Calculated properties

According to HSE, W on Hf's site next to Y on Zr's site in HfZrO4 (Pc) (an ordered alloy) (remark: some electrons of W_Hf–Y_Zr(-7) may be the host's own; W_Hf–Y_Zr(-7) may not be converged; shallow levels aren't counted) has a most negative stable charge state of -7 e.
According to HSE, a native O interstitial next to a Si-on-Y substitution in cubic Y2O3 (remark: shallow levels aren't counted) has a most negative stable charge state of -3 e.
At the HSE level, As on Si's site next to interstitial Si in diamond cubic Si (Fd-3m) (remark: As_Si–Si_i(-1) has rearranged away from the named sites; shallow levels aren't counted) shows a most negative stable charge state of -1 e.
According to HSE, a Ga vacancy in monoclinic InGaZnO4 (P2/m) (alloy in an ordered configuration) (remark: v_Ga can rearrange into a lower defect; shallow levels aren't counted) has a most negative stable charge state of -3 e.
According to HSE, an O vacancy next to a Ge vacancy in tetragonal GeO2 (remark: v_Ge–v_O can rearrange into a lower defect; shallow levels aren't counted) has a most negative stable charge state of -2 e.
According to HSE, a N-on-O substitution next to a Mg-on-Zn substitution in zincite (ZnO) (remark: shallow levels aren't counted) has a most negative stable charge state of -1 e.
At the HSE level, a Ga vacancy next to a S-on-O substitution in beta-Ga2O3 (C2/m) (remark: S_O–v_Ga can rearrange into a lower defect; shallow levels aren't counted) shows a most negative stable charge state of -3 e.
At the HSE level, the H interstitial next to an Y-on-Ca substitution in fluorite CaF2 (remark: the host may rearrange around Y_Ca–H_i(-2); shallow levels aren't counted) shows a most negative stable charge state of -2 e.